Simulation summary

Formula  Symmetry  Case  Theory  Result
AsCaPt  P-6m2  on the lattice of LaPtAs  DFT (r2SCAN)  basal-plane ρλ 12.73 10⁻¹⁶ Ω m²; out-of-plane (c-axis) ρλ product 20.98 10⁻¹⁶ Ω m²
InMgNi2  P4/mmm  -  DFT (r2SCAN)  basal-plane ρλ 8.326 10⁻¹⁶ Ω m²; out-of-plane (c-axis) ρλ product 7.846 10⁻¹⁶ Ω m²; E − E(Fm-3m) 20.35 meV/atom
hcp Mg  P63/mmc  -  MS-B86bl  basal-plane ρλ 11.09 10⁻¹⁶ Ω m²; out-of-plane (c-axis) ρλ product 9.185 10⁻¹⁶ Ω m²